r2SCAN+U predicts that CaBiCr2O6 (Pmn21) has a Bi quadrupolar coupling magnitude of 144 MHz, a max. NQR freq. (Bi) of 23.9 MHz, an electric field gradient (EFG) V_zz at chromium nuclei of 0.92 ×10²¹ V/m², an EFG asymmetry (Cr) of 0.35, a Cr quadrupolar coupling magnitude of 3.35 MHz and a max. NQR freq. (Cr) of 1.71 MHz.
r2SCAN gives FeV3Zr2 (#166) a V quadrupolar coupling magnitude of 1.99 MHz, a max. NQR freq. (V) of 0.415 MHz, an electric field gradient (EFG) V_zz at iron nuclei of -0.77 ×10²¹ V/m² and an EFG asymmetry (Fe) of 0.00.
r2SCAN+U+rVV10 predicts that NaTl2VBr6 (R-3) has a Br quadrupolar coupling magnitude of 133 MHz and a max. NQR freq. (Br) of 67.0 MHz.
r2SCAN+U predicts that Tl3CaNi2F9 (P-3m1) has a Ni quadrupolar coupling magnitude of 0.231 MHz and a max. NQR freq. (Ni) of 0.116 MHz.